First-principles data

[r2SCAN] orthorhombic V3B4 (Immm, no. 71): longest B–neighbour distance in the first coordination sphere = 1.756 Å